DFT results

When Ca2LaRh [Pnma] is calculated with r2SCAN, the cell volume (16 atoms) is 500.8 Å³.
When intermetallic RuIn3 [P4_2/mnm, no. 136] is calculated with r2SCAN, the conventional cell volume (Z = 4) is 361.1 Å³ and the volume per atom is 22.57 Å³.
We ran MACE-MPA-0 (machine-learned potential) on ordered Hf0.5Zr0.5GeO4 [Pm, no. 6] and found that its unit cell volume (12 atoms) is 222.1 Å³.
We ran PBEsol on intermetallic PdCuZnAl [F-43m, no. 216] and found that its cell volume V is 213.0 Å³ and its number of atoms in the cell is 16.